magnesium tin nitride (Pmc2₁) was studied in r²SCANh, where its mean atomic volume equals 13.8 Å³ per atom.
BaAgCuTe₂ (P3m1) was studied in r²SCAN+rVV10, where its formation enthalpy equals -0.79 eV per atom.
Within DFT-PBE, a two-dimensional (2D) nanosheet of Bi₄Sb₄Se₇STe₄ (remark: doubtful) is found to have a VBM depth below vacuum of 5.57 eV.
Within DFT (r2SCAN), B₃As (R3) is found to have a calculated density of 4.09 g/cm3, a decomposition energy (negative if stable) of 164 meV atom⁻¹ and an atomization energy per atom of 5.38 eV per atom.
Within DFT-PBE, the neutral point defect V_Co in L12-ordered CoPd₃ (Co-rich environment, 32 atoms per supercell) is found to have a ΔE_f of 0.69 eV.
B substituting for C (next to 3 Mo and 3 Zr) in Zr3MoC4 (R-3m) (25% B) was studied in TPSS, where its DOS within ~0.4 eV of E_F equals 0.260 states/eV per atom.
Within r²SCAN+rVV10, Ac2NiPo6 (Amm2) is found to have a spectral width of the hyperbolic region of 1.69 eV, a metric chroma (C*) of 15, a CIELAB lightness of 71, a color coordinate a* of 14, a CIE b* of 4 and a smallest principal plasma frequency ħω_p of 0.55 eV.
Within DFT (r2SCAN), YPt₃H₃ (P6₃/mmc) is found to have a formation enthalpy of -0.61 eV per atom.
Within r²SCAN+rVV10, Mn2RhPd (I4/mmm) is found to have a net magnetic moment μ of 0.00 μB per atom.
Within r²SCAN+rVV10, K₂NbO₂N (Cmc2₁) is found to have a calculated minimum direct band gap of 3.35 eV.
Cu₃NbTeSe₃ (R3m) was studied in r²SCAN with spin-orbit coupling, where its bandgap computed using r2SCAN with SOC equals 1.29 eV.
Within DFT (r2SCAN), NiTeI (P42/mmc) is found to have a calculated density of 6.44 g/cm3, a decomposition energy (negative if stable) of 43 meV atom⁻¹, an atomization energy per atom of 2.97 eV per atom and an electronic density of states at the Fermi level N(E_F) of 0.34 per eV per atom.
A two-dimensional (2D) nanosheet of GeBrI was studied in DFT (LDA), where its calculated band gap E_g equals 2.29 eV.
Within DFT-PBE, zinc-blende ZnS (F4̄3m) (external pressure of 7.5 GPa) is found to have a harmonic mean of the directional hole effective masses of 0.374 m₀. In the lab, ZnS (zincblende, F-43m) at ambient pressure shows a hole mass of 0.59 m_e (300 K).
Within hybrid DFT (HSE06), BaLaInTe3 (Imm2) is found to have a net magnetic moment μ of 0.00 μB per atom.
Within DFT-PBEsol, Na₂MgZnAs₂ (P4̄m2) is found to have a B_0 of 39 GPa.
Within DFT (r2SCAN), Lu4B6O15 (R3) is found to have a calculated band gap E_g of 5.45 eV.
Au₂InSn (P6̄m2) was studied in DFT-PBEsol (remark: doubtful; without LO-TO splitting), where its highest-frequency Γ mode without LO–TO splitting equals 158 cm⁻¹.
CdBeTe₂ (Pna2₁) was studied in DFT (r2SCAN), where its mean atomic volume equals 28.2 Å³ per atom.
Within r²SCAN+rVV10, SrCrHO2 (P42/mmc) is found to have a calculated density of 5.15 g/cm3, a decomposition energy (negative if stable) of 35 meV atom⁻¹ and an atomization energy per atom of 4.90 eV per atom.
Within r²SCAN+U, KNaU2O6 (Pmc21) is found to have a maximum on-site magnetic moment of 0.92 μ_B, a saturation magnetisation μ_0M_s of 0.00 T and an energy change from FM to the most stable non-FM ordering of -13 meV per magnetic atom.
CaCd2AsP (P-3m1) was studied in HSEsol, where its mean atomic volume equals 22.6 Å³ per atom.
CdCu₃S₄ (P3m1) was studied in SevenNet-0 (machine-learned potential), where its lowest ω_opt(Γ) (< 0 if imaginary) equals 18.36 cm⁻¹.
Within revPBE, CsRbB₂C₁₄ (Cm) is found to have a calculated maximum gap around the Fermi energy of 0.471 eV and a calculated E_gap (HOMO-LUMO) of 0.471 eV.